compound	space group	theory	formation enthalpy [eV atom⁻¹]
In₅As₃S₃	Pmm2, No. 25	r2SCAN+rVV10	-0.49
PdCaSrSi₃	Fmmm, No. 69	DFT (r2SCAN)	-0.70
Lu2O2Se	P63/mmc	DFT (r2SCAN)	-3.35
In₅Ti₄Sc	P4/mmm, No. 123	DFT (r2SCAN)	-0.31
Ga₄PdIr₃Sr₂	P4̄m2, No. 115	DFT (r2SCAN)	-0.68
Ba3MgSb2O9	P63/mmc	DFT (r2SCAN)	-2.53
C10H22Cl4N2Pd	P21/c	r2SCAN+rVV10	-0.32
CuFe₂Ti₂Sb₂	R3m, No. 160	DFT (r2SCAN)	-0.20